Calculated properties

At the r2SCAN+rVV10 level, Sr3Bi2Te2S4 (R-3m) shows a modulus of elasticity in shear of 23.3 GPa, an E of 58.1 GPa, a ν of 0.24, a density of 5.45 g/cm3, a hydrostatic bulk modulus of 36.4 GPa and a universal anisotropy index (5G_V/G_R + K_V/K_R − 6) of 0.94. At the r²SCAN level, ZrBi (Cmcm) shows a modulus of elasticity in shear of 53 GPa and an E of 132 GPa. According to r²SCAN, Sr4GeSi (R-3m) has a modulus of elasticity in shear of 19.5 GPa, an E of 48.2 GPa, a ν of 0.24, a density of 3.36 g/cm3, a hydrostatic bulk modulus of 30.5 GPa and a universal anisotropy index (5G_V/G_R + K_V/K_R − 6) of 0.57. According to r²SCAN, Sc2S (P4/nmm) has a modulus of elasticity in shear of 50 GPa and an E of 124 GPa.